First-principles data

[r²SCAN] BaAgSi in Immm: convex hull distance ΔE_hull = 68 meV/atom, cohesive energy Ec = 3.57 eV per atom, N(EF) = 0.56 per eV per atom, unrenormalized Sommerfeld coefficient γ0 = 3.96 mJ/(mol K²), mass density = 5.38 g/cm³
[r²SCAN] Ga3RhRu2Sc3 in P-62m: convex hull distance ΔE_hull = 68 meV/atom, cohesive energy Ec = 4.99 eV per atom, N(EF) = 0.60 per eV per atom, unrenormalized Sommerfeld coefficient γ0 = 12.69 mJ/(mol K²), mass density = 7.25 g/cm³
[r²SCAN] Ga4Au4Ca3 in Immm: convex hull distance ΔE_hull = 45 meV/atom, cohesive energy Ec = 3.50 eV per atom, N(EF) = 0.42 per eV per atom, unrenormalized Sommerfeld coefficient γ0 = 11.0 mJ/(mol K²), mass density = 8.32 g/cm³, formation energy with SOC = -0.668 eV per atom
[r²SCAN] ordered HfIn0.5Ga0.5 in P4/mmm: convex hull distance ΔE_hull = 64 meV/atom, cohesive energy Ec = 4.86 eV per atom, N(EF) = 0.56 per eV per atom, unrenormalized Sommerfeld coefficient γ0 = 2.64 mJ/(mol K²), mass density = 11.42 g/cm³, formation energy with SOC = -0.367 eV per atom
[r²SCAN] NiDy3Si2 in Pnma: convex hull distance ΔE_hull = 0.0 meV/atom, N(EF) = 0.41 per eV per atom, unrenormalized Sommerfeld coefficient γ0 = 5.76 mJ/(mol K²), mass density = 7.72 g/cm³, net magnetic moment excluding 4f moments = 0.87 μB per formula unit
[r²SCAN] Rh4WTi5 in P4/mmm: convex hull distance ΔE_hull = 31 meV/atom, cohesive energy Ec = 5.98 eV per atom, N(EF) = 0.81 per eV per atom, unrenormalized Sommerfeld coefficient γ0 = 19.1 mJ/(mol K²), mass density = 9.27 g/cm³, formation energy with SOC = -0.663 eV per atom
[r2SCAN+rVV10] AuSe3 in Pnma: convex hull distance ΔE_hull = 127 meV/atom, cohesive energy Ec = 2.90 eV per atom, N(EF) = 0.43 per eV per atom, unrenormalized Sommerfeld coefficient γ0 = 4.00 mJ/(mol K²), mass density = 6.68 g/cm³, formation energy with SOC = 0.085 eV per atom
[r²SCAN] MnYSi2 in Pnma: convex hull distance ΔE_hull = 0.0 meV/atom, cohesive energy Ec = 4.83 eV per atom, N(EF) = 0.55 per eV per atom, unrenormalized Sommerfeld coefficient γ0 = 5.16 mJ/(mol K²), mass density = 4.77 g/cm³
[r²SCAN] CoMn in Cmmm: convex hull distance ΔE_hull = 81 meV/atom, cohesive energy Ec = 4.09 eV per atom, N(EF) = 0.71 per eV per atom, unrenormalized Sommerfeld coefficient γ0 = 3.34 mJ/(mol K²), mass density = 7.98 g/cm³
[r²SCAN] Co2CaGeP in I4mm: convex hull distance ΔE_hull = 0.0 meV/atom, cohesive energy Ec = 4.40 eV per atom, N(EF) = 0.45 per eV per atom, unrenormalized Sommerfeld coefficient γ0 = 5.35 mJ/(mol K²), mass density = 5.79 g/cm³
[r²SCAN] LaPt9In2 in R-3m: convex hull distance ΔE_hull = 105 meV/atom, cohesive energy Ec = 5.56 eV per atom, N(EF) = 0.50 per eV per atom, unrenormalized Sommerfeld coefficient γ0 = 14.3 mJ/(mol K²), mass density = 16.1 g/cm³, formation energy with SOC = -0.541 eV per atom
[r²SCAN] NiFe in Fd-3m: convex hull distance ΔE_hull = 98 meV/atom, cohesive energy Ec = 4.67 eV per atom, N(EF) = 0.83 per eV per atom, unrenormalized Sommerfeld coefficient γ0 = 3.92 mJ/(mol K²), mass density = 8.49 g/cm³; vs observed: NiFe (tetrataenite, P4/mmm): density = 8.275 g/cm³ (calculated from cell)